Calculated properties

| Compound | Method | Remark | VBO (Cu2WS4 relative to PbO) [eV] |
|---|---|---|---|
| PbO/Cu2WS4 heterobilayer | r2SCAN+rVV10 with HSE06 band edges | this method failed a lab check: barrier for holes | -0.753 |